Computed values

With r2SCAN, we obtain for Ti₃GeN₂ in #194 a shear modulus of 124 GPa and a Young's modulus of 311 GPa.